r²SCAN predicts that intermetallic CaPtZn₃ in Cmcm has a convex hull distance ΔE_hull of 50 meV atom⁻¹, an atomization energy per atom of 2.96 eV/atom, a DOS at EF of 0.35 per eV per atom, a Sommerfeld parameter γ from the bare DOS at EF of 4.15 mJ/(mol K²), a crystallographic density Dx of 7.71 g/cm3 and a formation energy per atom including spin-orbit coupling of -0.508 eV/atom.